Simulation summary

Crystal  Space group  Case  Functional  Result
V2FePt8  C2/m  -  DFT (r2SCAN)  E above hull 48 meV per atom; E_coh per atom 5.83 eV atom⁻¹; N(EF) 0.79 per eV per atom; band-structure Sommerfeld coefficient γ_band 20.5 mJ/(mol K²); theoretical density 17.63 g/cm3; formation energy with SOC -0.408 eV atom⁻¹
BaCaFeF7  P2/c  -  r2SCAN+U  vibrational entropy S_vib at T = 50 K 24 J/(mol K); vibrational entropy S_vib at T = 100 K 79 J/(mol K); vibrational entropy S_vib at T = 200 K 185 J/(mol K); vibrational entropy S_vib at T = 298 K 266 J/(mol K); vibrational entropy S_vib at T = 600 K 427 J/(mol K); vibrational entropy S_vib at T = 1000 K 551 J/(mol K)
Ta4NiB  P4/mcc  -  DFT (r2SCAN)  E above hull 31 meV per atom; E_coh per atom 7.52 eV atom⁻¹; N(EF) 0.45 per eV per atom; band-structure Sommerfeld coefficient γ_band 6.30 mJ/(mol K²); theoretical density 15.16 g/cm3; formation energy with SOC -0.411 eV atom⁻¹
TiTa2Ir3  Cmmm  -  DFT (r2SCAN)  E above hull 26 meV per atom; E_coh per atom 7.73 eV atom⁻¹; N(EF) 0.64 per eV per atom; band-structure Sommerfeld coefficient γ_band 9.06 mJ/(mol K²); theoretical density 17.57 g/cm3; formation energy with SOC -0.736 eV atom⁻¹
Co2YP2  P4/nmm  -  PBEsol+DMFT  γ 12.765 mJ/(mol K²)
TiTaWMo  F-43m  -  DFT (r2SCAN)  E above hull 87 meV per atom; E_coh per atom 6.60 eV atom⁻¹; N(EF) 1.17 per eV per atom; band-structure Sommerfeld coefficient γ_band 11.08 mJ/(mol K²); theoretical density 12.97 g/cm3; formation energy with SOC -0.038 eV atom⁻¹
Sn2Al3AuY3  P-62m  -  DFT (r2SCAN)  E above hull 42 meV per atom; E_coh per atom 4.37 eV atom⁻¹; N(EF) 0.45 per eV per atom; band-structure Sommerfeld coefficient γ_band 9.45 mJ/(mol K²); theoretical density 6.43 g/cm3; formation energy with SOC -0.709 eV atom⁻¹
Al6PtBa  P4/mmm  -  DFT (r2SCAN)  E above hull 1 meV per atom; E_coh per atom 4.19 eV atom⁻¹; N(EF) 0.25 per eV per atom; band-structure Sommerfeld coefficient γ_band 4.80 mJ/(mol K²); theoretical density 4.95 g/cm3; formation energy with SOC -0.532 eV atom⁻¹
CaCuP2  Cmcm  -  DFT (r2SCAN)  E above hull 121 meV per atom; E_coh per atom 3.85 eV atom⁻¹; N(EF) 0.25 per eV per atom; band-structure Sommerfeld coefficient γ_band 2.36 mJ/(mol K²); theoretical density 3.96 g/cm3
HfCuCsS3  Cmcm  -  r2SCAN, harmonic, at constant volume  isochoric heat capacity at 298 K from r2SCAN harmonic lattice dynamics 138.6 J/(mol K)
TaMo3C2N2  R-3m  -  PBEsol+DMFT  γ 11.656 mJ/(mol K²)
Rh4NiSc5  P4/mmm  -  DFT (r2SCAN)  E above hull 7 meV per atom; E_coh per atom 5.60 eV atom⁻¹; N(EF) 0.44 per eV per atom; band-structure Sommerfeld coefficient γ_band 10.3 mJ/(mol K²); theoretical density 7.06 g/cm3
ordered Ba0.2Ca0.8Pd  P4/mmm  -  DFT (r2SCAN)  E above hull 39 meV per atom; E_coh per atom 3.70 eV atom⁻¹; N(EF) 0.28 per eV per atom; band-structure Sommerfeld coefficient γ_band 1.34 mJ/(mol K²); theoretical density 6.04 g/cm3
Rh3Co  Pm-3m  -  DFT (r2SCAN)  E above hull 35 meV per atom; E_coh per atom 5.24 eV atom⁻¹; N(EF) 0.98 per eV per atom; band-structure Sommerfeld coefficient γ_band 9.24 mJ/(mol K²); theoretical density 11.49 g/cm3
V2NbP  Cmcm  -1% (001) biaxial strain  PBEsol+DMFT  γ 5.828 mJ/(mol K²)
Li2FeOsO6  R3  -  r2SCAN+U  E above hull 27 meV per atom; N(EF) 0.18 per eV per atom; band-structure Sommerfeld coefficient γ_band 4.3 mJ/(mol K²); theoretical density 6.08 g/cm3; formation energy with SOC -1.649 eV atom⁻¹
Nb5Pt  Cmmm  -  DFT (r2SCAN)  E above hull 62 meV per atom; E_coh per atom 6.58 eV atom⁻¹; N(EF) 0.74 per eV per atom; band-structure Sommerfeld coefficient γ_band 10.44 mJ/(mol K²); theoretical density 10.49 g/cm3; formation energy with SOC -0.272 eV atom⁻¹
Al2Ti6C  Fm-3m  -  PBEsol+DMFT  γ 68.679 mJ/(mol K²)
NbCoRhZn  F-43m  -  DFT (r2SCAN)  E above hull 25 meV per atom; E_coh per atom 4.88 eV atom⁻¹; N(EF) 0.41 per eV per atom; band-structure Sommerfeld coefficient γ_band 3.88 mJ/(mol K²); theoretical density 9.53 g/cm3
LiN  Immm  -  DFT (r2SCAN)  E above hull 0.0 meV per atom; E_coh per atom 3.57 eV atom⁻¹; N(EF) 0.18 per eV per atom; band-structure Sommerfeld coefficient γ_band 0.84 mJ/(mol K²); theoretical density 1.94 g/cm3
corundum-type Ti2O3  R-3c  -  PBEsol+DMFT  γ 7.000 mJ/(mol K²)
Ti6Ru5Rh  Immm  -  DFT (r2SCAN)  E above hull 3 meV per atom; E_coh per atom 6.25 eV atom⁻¹; N(EF) 0.34 per eV per atom; band-structure Sommerfeld coefficient γ_band 9.7 mJ/(mol K²); theoretical density 8.59 g/cm3
FeTiAs  P-62m  -  PBEsol+DMFT  γ 12.942 mJ/(mol K²)
Zr4Sc5  I4/mmm  -  DFT (r2SCAN)  E above hull 67 meV per atom; E_coh per atom 4.71 eV atom⁻¹; N(EF) 1.18 per eV per atom; band-structure Sommerfeld coefficient γ_band 24.93 mJ/(mol K²); theoretical density 4.54 g/cm3
ZnNiY2  Fm-3m  -  PBEsol+DMFT  γ 5.956 mJ/(mol K²)
CoMnBaAs2  I-4m2  -  DFT (r2SCAN)  E above hull 41 meV per atom; E_coh per atom 3.92 eV atom⁻¹; N(EF) 0.14 per eV per atom; band-structure Sommerfeld coefficient γ_band 1.60 mJ/(mol K²); theoretical density 6.06 g/cm3
Cu3Ca7  P6_3mc  -  DFT (r2SCAN)  E above hull 42 meV per atom; E_coh per atom 2.66 eV atom⁻¹; N(EF) 0.70 per eV per atom; band-structure Sommerfeld coefficient γ_band 16.5 mJ/(mol K²); theoretical density 2.56 g/cm3
BiAg5Mg4  P4/mmm  -  DFT (r2SCAN)  E above hull 75 meV per atom; E_coh per atom 2.47 eV atom⁻¹; N(EF) 0.33 per eV per atom; band-structure Sommerfeld coefficient γ_band 7.9 mJ/(mol K²); theoretical density 7.26 g/cm3; formation energy with SOC -0.117 eV atom⁻¹
RuW2HfO8  Cmm2  -  PBEsol+DMFT  γ 14.24 mJ/(mol K²)
Ti4AsSiN2  P-6m2  -  PBEsol+DMFT  γ 9.408 mJ/(mol K²)
SrPtSn2Ge  I4mm  -  DFT (r2SCAN)  E above hull 0.0 meV per atom; E_coh per atom 4.23 eV atom⁻¹; N(EF) 0.26 per eV per atom; band-structure Sommerfeld coefficient γ_band 3.05 mJ/(mol K²); theoretical density 8.14 g/cm3; formation energy with SOC -0.644 eV atom⁻¹
Ta2Mn2O7  C2/m  -  r2SCAN+U  isochoric heat capacity CV at T = 50 K 45 J/(mol K); isochoric heat capacity CV at T = 100 K 107 J/(mol K); isochoric heat capacity CV at T = 200 K 178 J/(mol K); isochoric heat capacity CV at T = 298 K 213 J/(mol K); isochoric heat capacity CV at T = 600 K 254 J/(mol K); isochoric heat capacity CV at T = 1000 K 266 J/(mol K)